r2SCAN run on PdZn5 (P2/m) finished: volume of the conventional unit cell = 83.28 Å³, number of formula units Z = 1
r2SCAN run on GaPdTm (Pnma) finished: unit-cell volume (Z = 4) = 226.1 Å³
r2SCAN run on W4Al3 (I4/mmm) finished: unit cell volume (14 atoms) = 215.4 Å³
r2SCAN run on LaPRh2 (Cmcm) finished: unit-cell volume = 292.8 Å³, number of formula units Z = 4